crystal	space group	method	volume of the unit cell [Å³]	number of atoms in the cell
Sc₂Cu₂Sr₃O₅S₂	I4/mmm, tetragonal	PBE+D3	422.5	28